First-principles data

At the BEEF-vdW level, LaPtGa [P-62m] shows a magnetic moment per formula unit of 0.00 μB.

According to r2SCAN, V<sub>2</sub>ZrCo<sub>3</sub> [P4/mmm] (remark: another spin order may be lower) has a net magnetic moment per formula unit of 4.98 μB.

At the r2SCAN level, FeCo<sub>4</sub>Al [C2/m] shows a total magnetic moment per formula unit of 9.7 μB.

According to r2SCAN, Y<sub>3</sub>RhSn<sub>2</sub> [Pnma] has a net moment of 0.31 μB per formula unit.

At the r2SCAN level, Dy4MgS7 [Cm] (remark: 4f moments left out) shows a magnetic moment per formula unit of 0.00 μB.

At the r2SCAN level, SrCa<sub>3</sub>Rh [Pm] shows a total magnetic moment of 0.2 μB/formula unit.

At the r2SCAN level, LaMoN<sub>3</sub> [R3c] shows a total magnetic moment of 0.00 μB per formula unit.

At the PBEsol level, YRh2Zn3 [Pma2] shows a total spin moment per formula unit of 0.00 μB.

According to r2SCAN, FeAu<sub>3</sub> [P4/mmm] has a net moment per formula unit of 0.00 μB.

At the r2SCAN level, BaCuIn6 [P4/mmm] shows a magnetic moment of 0.00 μB/formula unit.

According to r2SCAN, Sr2CaPd3O6 [Fmmm] has a magnetic moment per formula unit of 0.00 μB.

According to r2SCAN, scheelite-type zirconium germanate has a net moment of 0.00 μB per formula unit.

According to r2SCAN, Sr<sub>5</sub>Ga<sub>6</sub>O<sub>14</sub> [P2<sub>1</sub>/c] has a magnetic moment of 0.00 μB/formula unit.

According to r2SCAN+rVV10, Pb<sub>2</sub>SnBrF<sub>5</sub> [P4mm] has a magnetic moment of 0.00 μB per formula unit.

According to r2SCAN+rVV10, BaCuNbSe<sub>4</sub> [I-4] has a magnetic moment of 0.00 μB/formula unit.

At the r2SCAN level, K2MoO4 [C2/m] shows a net magnetic moment of 0.00 μB/formula unit.